Computed values

Al₆Zn₃MoW₂ in P2₁/m; r2SCAN+rVV10; calculated band gap 0.00 eV
CdTe in I4/m; HSE06 hybrid DFT; calculated band gap 1.64 eV; vs experiment: CdTe (F-43m): band gap 1.44 eV (298 K)